Within r²SCAN, BaCaAu4 [P6/mmm, No. 191] is found to have an atomic volume of 25.4 Å3/atom.